Calculated properties

C10H12Br4N2Pb in C2/m, (110) surface, ending in PbBr2 over 2 H by r²SCAN+rVV10 -> specific surface energy 0.2 J m⁻²
monoclinic HfTa2Te6 in C2/m by r²SCAN+rVV10 -> local magnetic moment on Ta 0.19 μ_B
orthorhombic TaIr2Co in Amm2 by r2SCAN -> ΔE_f -0.5 eV/atom
Fd-3m MgAl2O4(110) on Pnma CaSnO3(001) by r²SCAN+rVV10 with HSE06 band edges -> valence band offset (MgAl2O4 relative to CaSnO3) -0.108 eV, conduction band offset (MgAl2O4 relative to CaSnO3) 2.95 eV